Simulation summary

* triclinic Zr3SnO8 (space group #1): r²SCAN total magnetic moment per atom 0.00 Bohr magnetons per atom
* Sc2P (space group P4/nmm): r²SCAN formation enthalpy -1.15 eV atom⁻¹
* tetragonal ZrPt6Zn (space group #123): r²SCAN interband part of Im ε(ω) at a photon energy of 0.5 eV 20, interband part of Im ε(ω) at a photon energy of 0.75 eV 29, interband part of Im ε(ω) at a photon energy of 1 eV 31, interband part of Im ε(ω) at a photon energy of 1.25 eV 37, interband part of Im ε(ω) at a photon energy of 1.5 eV 33, interband part of Im ε(ω) at a photon energy of 2 eV 31
* Ba2Zn2SbAsF2 (space group P4mm): r²SCAN shortest Zn–As bond length 2.62 Å, shortest Ba–F bond length 2.63 Å, shortest Zn–Sb bond length 2.72 Å
* orthorhombic BaRh3BAs (space group #63): r²SCAN absolute value of eQV_zz/h at the boron nucleus 0.135 MHz, highest pure quadrupole resonance frequency of boron 0.067 MHz, electric field gradient (EFG) Vzz at arsenic nuclei -13.4 ×10²¹ V/m², asymmetry parameter of the electric field gradient at As 0.01, absolute value of eQV_zz/h at the arsenic nucleus 101 MHz, highest pure quadrupole resonance frequency of arsenic 50.3 MHz
* tetragonal NdSbOSe2 (space group #129): r²SCAN+rVV10 (remark: 4f levels left out) calculated energy band gap 0.00 eV
* monoclinic SiS2 (space group #14), neutral S vacancy (V_S), Wyckoff position 4e at (0.25, 0.14, 0.49), S-rich limit: r²SCAN+rVV10 formation energy of the unrelaxed defect 3.46 eV, ΔM_tot 0.0 μB
* CoNi2Pd6 (space group Fmmm): r²SCAN+SOC net spin magnetization 0.59 T
* tetragonal Ba2Ca2Sb2O (space group #139): HSE06+SOC conductivity-to-relaxation-time ratio (undoped, a direction, 600 K) 0.0043 ×10¹⁸ per Ω m s, conductivity-to-relaxation-time ratio (undoped, a direction, 900 K) 0.077 ×10¹⁸ per Ω m s, intrinsic c-axis conductivity normalised by the relaxation time τ at 600 K 0.00043 ×10¹⁸ per Ω m s, intrinsic c-axis conductivity normalised by the relaxation time τ at 900 K 0.0072 ×10¹⁸ per Ω m s
* rhombohedral Hf8C5N3 (space group #166): r²SCAN formation enthalpy -1.46 eV atom⁻¹
* CrUMoO6 (space group P-31c): r²SCAN+U energy above the convex hull 133 meV per atom, density ρ 7.42 g/cc
* tetragonal MoFe6Sb4 (space group #107): r²SCAN mean specific surface energy of the Wulff polyhedron 0.30 J m-2, Wulff area ratio A_{hkl}/A_total for the dominant form 88 %, equilibrium morphology flatness 1, elongation of the equilibrium morphology 4.07, Wulff shape sphericity Ψ 0.69, E_f of a 5 nm nanoparticle 0.280 eV atom⁻¹
* tetragonal NiIr2ZnGaGe2 (space group #129): r²SCAN density ρ 11.93 g/cc, formation energy ΔEcp relative to the most competing phases 151 meV per atom, cohesive energy per atom 4.64 eV atom⁻¹, Fermi-level density of states 0.51 per eV per atom
* SnGe4O9 (space group C2): r²SCAN shifted to the HSE06 gap absorption threshold for vertical transitions at α = 1 μm⁻¹ 4.79 eV, calculated optical absorption onset relative to Eg 0.12 eV, absorption threshold for vertical transitions at α = 10 μm⁻¹ 4.85 eV, direct absorption coefficient at 589 nm 0.00 per μm, ideal solar cell efficiency for a 0.5 μm thick absorber with direct absorption only 0.0 %
* monoclinic GeSe3 (space group #11): HSEsol calculated energy band gap 0.19 eV; vs measured: GeSe3 (amorphous): optical gap = 2.09 eV (film, PECVD, as-deposited, contains hydrogen, Tauc plot)
* trigonal CaEuAu2Bi2 (space group #156): r²SCAN+rVV10 DOS at EF with SOC 0.10 per eV per atom
* rhombohedral Rb2Hf3OF12 (space group #166): r²SCAN shifted to the HSE06 gap RI (long-wavelength limit) 1.56, ion-clamped dielectric constant 2.44, RI at 589 nm 1.57, optical birefringence (λ → ∞) 0.007, Δn(589 nm) 0.007, Vd 86
* cubic Co2ZnSn (space group #225): r²SCAN DOS at EF with SOC 0.40 per eV per atom
* triclinic Ti2TaMoC3 (space group #2), ordering with P-1 symmetry, 60% of pairs unlike: PET-MAD-S 1.6 (machine-learned potential) energy relative to the P-1 ordering with 80% unlike pairs -5.484 meV per atom
* Sm4Mg3Co2 (space group P2/m): r²SCAN B0 44 GPa
* rhombohedral Be2Mg2SeTe3 (space group #160): HSE C13 28.26 GPa, C33 104.8 GPa, C44 15.12 GPa, Poisson's ratio (Hill) 0.306, longitudinal wave velocity of the polycrystalline aggregate 4.311 km/s, vt (polycrystal) 2.278 km/s
* orthorhombic LuCuO3 (space group #62): r²SCAN absolute value of eQV_zz/h at the copper nucleus 77.3 MHz, highest pure quadrupole resonance frequency of copper 38.6 MHz
* orthorhombic Zr3Rh4Ge4 (space group #71): r²SCAN ⟨q_Bader⟩(Zr) 1.65 e, ⟨q_Bader⟩(Rh) -0.81 e, ⟨q_Bader⟩(Ge) -0.43 e
* orthorhombic InGa2Al2P5 (space group #44): GGA-PBEsol longitudinal wave velocity of the polycrystalline aggregate 6.244 km/s, vt (polycrystal) 3.525 km/s, Debye characteristic temperature from elastic data 421.8 K
* SrMnNiP2 (space group I-4m2): r²SCAN N(EF) 0.35 per eV per atom
* tetragonal TiTaSb (space group #139): r²SCAN lowest optical phonon frequency at Γ (imaginary shown as negative) 98.86 cm-1
* monoclinic Sr2Mn3O8 (space group #12): r²SCAN+U mean atoms-in-molecules (AIM) basin volume for Sr 17.2 Å³, mean atoms-in-molecules (AIM) basin volume for Mn 6.9 Å³, mean atoms-in-molecules (AIM) basin volume for O 13.5 Å³
* GeSb2Te4 (space group R3m): r²SCAN+rVV10 B0 32 GPa
* barium hexaferrite (BaFe12O19): HSE formation enthalpy -1.85 eV atom⁻¹
* PtOF2 (space group Pca21), electrons: HSE06+SOC Seebeck coefficient α for a doping density of 1e+18/cm³ at 300 K -571 μV/K, Seebeck coefficient α for a doping density of 1e+19/cm³ at 300 K -374 μV/K, Seebeck coefficient α for a doping density of 1e+20/cm³ at 300 K -188 μV/K, Seebeck coefficient α for a doping density of 1e+21/cm³ at 300 K -52 μV/K
* behoite (Be(OH)2): r²SCAN elastic tensor component C11 105 GPa, elastic tensor component C12 5.3 GPa, elastic tensor component C13 40.1 GPa, elastic tensor component C22 121 GPa, elastic tensor component C23 51.9 GPa, elastic tensor component C33 98.7 GPa
* trigonal Nb2SSe3 (space group #156): rVV10 lowest optical phonon frequency at Γ (imaginary shown as negative) 26.70 cm-1